DFT results

Pb<sub>2</sub>W<sub>2</sub>N<sub>5</sub> in C2/m | PBEsol | mean distance from the Pb site to its 5 nearest neighbours: 2.664 Å
HgZn2S2Se in Imm2 | PBEsol | volume: 22 Å³ per atom
Rh<sub>4</sub>Pt<sub>2</sub>In<sub>2</sub>B in I4/mmm | r2SCAN | mean Bader charge (Rh): -0.24 e | mean Bader charge (Pt): -0.63 e | mean Bader charge (In): 0.95 e | mean Bader charge (B): 0.31 e
Ti<sub>4</sub>CBi<sub>2</sub>N in P-3m1 | r2SCAN | states at the Fermi level per eV per atom of its element (Ti 3d): 1.00 | states at the Fermi level per eV per atom of its element (C 2p): 0.058 | states at the Fermi level per eV per atom of its element (Bi 6s): 0.020 | states at the Fermi level per eV per atom of its element (Bi 6p): 0.37 | states at the Fermi level per eV per atom of its element (N 2p): 0.061
Te<sub>2</sub>Se, 2D sheet, two monolayers stacked with a 180° twist, tellurium above selenium | HSE12s | theoretical band gap: 0.6 eV
GdAlO3 in Imma | r2SCAN (remark: has imaginary modes; without LO-TO splitting) | top optical phonon: 774 cm⁻¹
MgZr4Pd in P4/mmm | r2SCAN | mean Bader charge (Mg): 1.05 e | mean Bader charge (Pd): -1.57 e
amorphous In59Al33Si8 oxide | r2SCAN+rVV10 (remark: a learned potential made the glass) | density: 5.49 g/cm³
CsRb<sub>3</sub>Br<sub>4</sub> in Cmmm | r2SCAN+rVV10 shifted to the HSE06 gap | onset of direct absorption at 1 per μm: 5.52 eV | theoretical onset above band gap: 0.02 eV | onset of direct absorption at 10 per μm: 6.34 eV | direct absorption at 589 nm: 0.00 per μm | efficiency of an ideal solar cell 0.5 μm thick by direct absorption: 0.0 %
NaRuCl<sub>5</sub> in C2/c | r2SCAN+rVV10 | mean electron mass: 40.00 electron masses
KV<sub>4</sub>O<sub>10</sub> in Cmcm | PBE+D3 | energy of formation: -2.3 eV per atom
Ba<sub>2</sub>CN<sub>2</sub>BrCl in Cm | PBEsol | energy of formation: -1.6 eV per atom
Cd<sub>2</sub>Al<sub>3</sub>GaS<sub>8</sub> in C2 | HSE06 | volume: 23 Å³ per atom
CsCaPO4 in P21/m | r2SCAN | nearest neighbours (P–O): 1.54 Å | nearest neighbours (Ca–O): 2.35 Å | nearest neighbours (Cs–O): 3.01 Å
C15H11CrNO3 in P-1 | r2SCAN+rVV10 shifted to the HSE06 gap | onset of direct absorption at 1 per μm: 3.85 eV | theoretical onset above band gap: 0.03 eV | onset of direct absorption at 10 per μm: 3.90 eV | direct absorption at 589 nm: 0.00 per μm | efficiency of an ideal solar cell 0.5 μm thick by direct absorption: 0.2 %
Rb<sub>2</sub>CaCl<sub>2</sub>I<sub>2</sub> in I4/mmm | PET-MAD-S 1.6 (machine-learned potential) | lowest optical phonon at the zone centre (negative if imaginary): 32.25 cm⁻¹
AgBiOTe in P4/nmm | r2SCAN | shear modulus: 28.7 GPa | Young's modulus: 75.9 GPa | Poisson ratio: 0.32 | density: 9.00 g/cm³ | hydrostatic bulk modulus: 70.9 GPa | universal anisotropy index: 0.46
YMgRh4In2 in P4/mmm | r2SCAN | states at the Fermi level per eV per atom of its element (Y 4d): 0.19 | states at the Fermi level per eV per atom of its element (Rh 4d): 0.24 | states at the Fermi level per eV per atom of its element (In 5s): 0.034 | states at the Fermi level per eV per atom of its element (In 5p): 0.20
rhombohedral KLaO<sub>2</sub>(10-14) covered by rock-salt KF(100) | r2SCAN+rVV10 with HSE06 band edges | valence offset (film less substrate): -3.40 eV | conduction offset (film less substrate): -0.128 eV
PrPt in Pnma, (102) facet | r2SCAN | surface energy: 1.1 J/m²
BaCuV<sub>2</sub>O<sub>7</sub> in Pnma, neutral missing vanadium atom, 4c position, (x, y, z) = (0.39, 0.25, 0.86), vanadium-rich environment | r2SCAN | unrelaxed formation energy: 15.84 eV | change of net moment: -1 μB
Lu<sub>2</sub>WO<sub>6</sub> in P2/c, H interstitial, in the growth limit that most favours this defect | r2SCAN with HSE06 band edges | formation energy with Fermi level at valence band top (charge +1): -2.20 eV | formation energy with Fermi level at valence band top (charge 0): 1.44 eV | formation energy with Fermi level at valence band top (charge -1): 5.77 eV
Tl<sub>2</sub>SnF<sub>4</sub> in P2<sub>1</sub>/m | r2SCAN | field gradient Vzz (Sn): -24.1 ×10²¹ V/m² | field gradient's asymmetry (Sn): 0.37
LaRuGeN in P4/nmm | PBEsol | lowest optical phonon at the zone centre (negative if imaginary): 84.12 cm⁻¹ | resistivity from phonons at 300 K (in the basal plane): 35.16 μΩ cm | resistivity from phonons at 300 K (along c): 118.9 μΩ cm | electron-phonon coupling constant λ: 0.376 | electrons' mean free path at 300 K: 5.367 nm